{"formula": "Sr4LaFe4CrO15", "sg": "Cm", "xc": "r2SCAN+U", "hole effective mass along the b axis [mₑ]": 2.0}
{"formula": "K3(S2O7)(HSO4)", "sg": "P21/c, monoclinic", "xc": "r²SCAN", "hole effective mass along the b axis [mₑ]": 18}